DFT results

With r2SCAN, we obtain for NiMgSi3 [Cmmm] a states at the Fermi level of 0.22 per eV per atom. With r2SCAN, we obtain for Al2PtCa [Cmcm] a mean Bader basin volume (Ca) of 14.1 Å³, a mean Bader basin volume (Pt) of 38.5 Å³ and a mean Bader basin volume (Al) of 13.7 Å³. With r2SCAN, we obtain for RhV2Ge [P2_1/m] an electrons per atom (filled shells, Ge 4p) of 3.1 and a band centre from the Fermi level (filled shells, Ge 4p) of -4.15 eV. With r2SCAN, we obtain for ordered Mg1.5Zn1.5In4 [Immm] an interband ε2 (3 eV) of 7.0 and an interband ε2 (5 eV) of 1.4. Calculations on Tc2MnRbO8 [P-3] with r2SCAN yield an energy of formation of -1.74 eV/atom. With r2SCAN, we obtain for ZrCrNa2Se4 [P2/m] a volume of 22.4 Å³/atom. With r2SCAN with HSE06 band edges, we obtain for interstitial H in moganite (SiO2) [C2/c] (in the growth that favours it most) a formation energy with Fermi level at valence band top (charge +1) of -2.06 eV, a formation energy with Fermi level at valence band top (charge 0) of 3.48 eV and a formation energy with Fermi level at valence band top (charge -1) of 7.99 eV. Calculations on SnIn4Te3 [I4/mcm] with HSE06 yield a computed band gap with spin-orbit coupling of 0.00 eV. With r2SCAN, we obtain for Sr4Ba3O7 [Immm] an isochoric specific heat at 298 K of 0.367 J/(g K). Calculations on Zn6Cu5Mn [Immm] with r2SCAN yield a plasma frequency of 6.86 eV, a rms Fermi velocity of 8.87 ×10⁵ m/s, a resistivity times mean free path of 10.4 ×10⁻¹⁶ Ω m², a lowest plasma frequency of 6.48 eV, a highest plasma frequency of 7.23 eV and a resistivity times mean free path along best axis of 9.45 ×10⁻¹⁶ Ω m². Calculations on Mg31ReC48 [Cm] with r2SCAN yield a shear modulus of 69 GPa and a Young's modulus of 175 GPa. With r2SCAN, we obtain for Al3ZnCa2 [Cm] a permittivity at 633 nm (ε1) of 2.6 and a permittivity at 633 nm (ε2) of 30. Calculations on melt-quenched amorphous hafnium aluminum silicon zirconium oxynitride (Al/(Hf+Al+Si+Zr) = 0.29, Si/(Hf+Al+Si+Zr) = 0.17, Zr/(Hf+Al+Si+Zr) = 0.1, N/(N+O) = 0.19) with r2SCAN (remark: a learned potential made the glass) yield a static dielectric constant of 13.189. Calculations on Al8Cu4Hf [I4/mmm] with r2SCAN yield an electrons per atom (filled shells, Hf 5d) of 3.4, a band centre from the Fermi level (filled shells, Hf 5d) of -2.63 eV, an electrons per atom (filled shells, Cu 3d) of 9.7, a band centre from the Fermi level (filled shells, Cu 3d) of -4.65 eV, an electrons per atom (filled shells, Al 3p) of 2.4 and a band centre from the Fermi level (filled shells, Al 3p) of -4.72 eV. Calculations on Zn2PbBaO2S2 [P3m1] with rev-vdW-DF2 yield an elastic constant C13 of 47.69 GPa, an elastic constant C33 of 90.34 GPa, an elastic constant C44 of 27.67 GPa and a Poisson's ratio (Hill average) of 0.324. With WC, we obtain for Au substituting for Ag (next to 8 Ag and 4 Sn) in Ag5Sn2 [P-1] (1 in 20) (remark: doubtful: it includes the strain energy of another functional's geometry) a substitution energy of -0.16 eV. Calculations on Al5As3S3 [Pmm2] with r2SCAN yield a largest shear thickness coupling k2 of 2.1 %, a largest clamped film e31f of 0.22 C/m² and a largest harvesting figure of 0.64 GPa. Calculations on InAgPdHf [F-43m] with r2SCAN yield a states at the Fermi level of 0.36 per eV per atom. Calculations on InMg3Te4 [Cmmm] with HSE06 yield a density of states within about 0.2 eV of the Fermi level of 0.154 states/eV per atom. With r2SCAN+rVV10 with HSE06 band edges, we obtain for the P6_3/mmc CaIn2P2(10-12)/I4/mmm Sr2TiO4(001) interface a valence offset (film less substrate) of 3.54 eV and a conduction offset (film less substrate) of 1.14 eV. Calculations on Pt3NiLa4Si4 [C2] (pressure: 0.5 GPa) with MACE-MPA-0 (machine-learned potential) yield a lowest optical phonon at the zone centre (negative if imaginary) of 58.74 cm⁻¹. Calculations on a neutral missing yttrium atom in thortveitite-type YDS (Y-rich) with r2SCAN yield a defect formation energy of 15.77 eV. Calculations on ilmenite-type zinc metatitanate(10-14) surface [R-3] (O-terminated, with 2 O beneath, from the bulk band edges) with r2SCAN yield a surface ionization energy of 7.55 eV. With r2SCAN, we obtain for CaZnGa [P-6m2] a volume of 21.1 Å³/atom.